First-principles data

| formula | space group | case | theory | wavenumber of the lowest-lying optical phonon at the Brillouin zone centre (negative if imaginary) [cm⁻¹] |
|---|---|---|---|---|
| lanthanum silver oxysulfide (LaAgOS) | #67 | - | DFT-r2SCAN | 22.16 |
| Cs<sub>2</sub>NaCoC<sub>6</sub>N<sub>6</sub> | #225 | - | PET-OMat-S (machine-learned potential) | -71.17 |
| Pt<sub>2</sub>CuGa | #139 | - | PET-OMAD-S (machine-learned potential) | 84.91 |
| C<sub>2</sub>HgN<sub>2</sub>Te<sub>2</sub> | #12 | - | rev-vdW-DF2 | -35.01 |
| Pt<sub>3</sub>SeS<sub>5</sub> | #146 | - | optB88-vdW | 108.0 |
| Ti<sub>3</sub>W<sub>2</sub>Zn | #65 | - | MACE-MPA-0 (machine-learned potential) | 84.84 |
| ScAsSe | I4/mmm | - | SOGGA11 | -116.2 |
| rock-salt SnSe | Fm-3m | +2.4% uniaxial strain along [110] | PET-OMAD-S (machine-learned potential) | -28.96 |
| K<sub>5</sub>InO<sub>2</sub>S | #123 | - | DFT-PBEsol | -140.5 |
| molybdenum triboride (MoB<sub>3</sub>) | #166 | - | DFT-HSE06 | 263.8 |
| stannite Cu<sub>2</sub>CdSiTe<sub>4</sub> | #121 | - | DFT (LDA) | 36.48 |
| B2 TiRu | #221 | -4.5% [111] uniaxial strain, lateral dimensions fixed | DFT (LDA) | 248.6 |
| C40 chromium disilicide | #180 | (0001) in-plane biaxial strain of -2% | DFT-r2SCAN | 213.2 |
| PtTe | R-3m | -1.2% uniaxial strain along [1-100] | rVV10 | 80.43 |
| Li<sub>3</sub>PSSe<sub>3</sub> | #8 | - | optB88-vdW | 55.71 |
| manganese aluminum (MnAl) | #221 | (111) in-plane biaxial strain of +2% | DFT-PBEsol | 318.5 |